| Compound | Symmetry | Theory | Result |
|---|---|---|---|
| Mo2GaRbO8 | P-3m1, #164 | r2SCAN shifted to the HSE06 gap | long-wavelength refractive index 1.83; electronic contribution to the dielectric constant 3.36; n at 589 nm 1.87; Δn(λ → ∞) 0.030; birefringence value (Δn) at λ = 589 nm 0.032; reciprocal dispersive power 31 |
| selenium monosulfide | C2, #5 | r2SCAN+rVV10 shifted to the HSE06 gap | long-wavelength refractive index 2.63; electronic contribution to the dielectric constant 6.92; n at 589 nm 3.00; Δn(λ → ∞) 0.440; birefringence value (Δn) at λ = 589 nm 0.712; direct optical absorption onset E_onset at 1 μm⁻¹ 2.48 eV |
| C11H7ClFN3O | P-1, #2 | r2SCAN+rVV10 shifted to the HSE06 gap | long-wavelength refractive index 1.81; electronic contribution to the dielectric constant 3.29; n at 589 nm 1.87; Δn(λ → ∞) 0.553; birefringence value (Δn) at λ = 589 nm 0.620; reciprocal dispersive power 21 |
| Cd2K2PoO6 | C2/m, #12 | r2SCAN shifted to the HSE06 gap | long-wavelength refractive index 1.89; electronic contribution to the dielectric constant 3.57; n at 589 nm 1.95; Δn(λ → ∞) 0.090; birefringence value (Δn) at λ = 589 nm 0.103; direct optical absorption onset E_onset at 1 μm⁻¹ 3.09 eV |
| Tl3O2H | C2/m, #12 | r2SCAN+rVV10 shifted to the HSE06 gap | long-wavelength refractive index 2.67; electronic contribution to the dielectric constant 7.14; n at 589 nm 2.95; Δn(λ → ∞) 0.095; birefringence value (Δn) at λ = 589 nm 0.498; direct optical absorption onset E_onset at 1 μm⁻¹ 1.49 eV |
| barium gallate | P63, #173 | r2SCAN shifted to the HSE06 gap | long-wavelength refractive index 1.76; electronic contribution to the dielectric constant 3.08; n at 589 nm 1.78; Δn(λ → ∞) 0.027; birefringence value (Δn) at λ = 589 nm 0.029; reciprocal dispersive power 42 |
| Np4CaO12 | C2/m, #12 | r2SCAN shifted to the HSE06 gap | long-wavelength refractive index 2.16; electronic contribution to the dielectric constant 4.65; n at 589 nm 2.28; Δn(λ → ∞) 0.156; birefringence value (Δn) at λ = 589 nm 0.192; direct optical absorption onset E_onset at 1 μm⁻¹ 2.57 eV |
| RaBe2H6 | C2/c | r2SCAN shifted to the HSE06 gap | long-wavelength refractive index 1.88; electronic contribution to the dielectric constant 3.53; n at 589 nm 1.92; Δn(λ → ∞) 0.069; birefringence value (Δn) at λ = 589 nm 0.075; reciprocal dispersive power 28 |
| PbCaBa | Pnma, #62 | r2SCAN shifted to the HSE06 gap+SOC | long-wavelength refractive index 4.06; electronic contribution to the dielectric constant 16.4; n at 589 nm 3.63; Δn(λ → ∞) 0.246; birefringence value (Δn) at λ = 589 nm 0.615; direct optical absorption onset E_onset at 1 μm⁻¹ 0.48 eV |
| FeCaTl2F6 | I4/mmm, #139 | r2SCAN+U shifted to the HSE06 gap | long-wavelength refractive index 1.76; electronic contribution to the dielectric constant 3.10; n at 589 nm 1.80; Δn(λ → ∞) 0.004; birefringence value (Δn) at λ = 589 nm 0.004; direct optical absorption onset E_onset at 1 μm⁻¹ 5.14 eV |
| TaBiRa2O6 | C2/m, #12 | r2SCAN shifted to the HSE06 gap+SOC | long-wavelength refractive index 2.25; electronic contribution to the dielectric constant 5.04; n at 589 nm 2.34; Δn(λ → ∞) 0.003; birefringence value (Δn) at λ = 589 nm 0.002; reciprocal dispersive power 15 |
| Pu2CeCa3N6 | C2/m, #12 | r2SCAN shifted to the HSE06 gap | long-wavelength refractive index 3.02; electronic contribution to the dielectric constant 9.14; n at 589 nm 3.20; Δn(λ → ∞) 0.703; birefringence value (Δn) at λ = 589 nm 0.958; direct optical absorption onset E_onset at 1 μm⁻¹ 1.34 eV |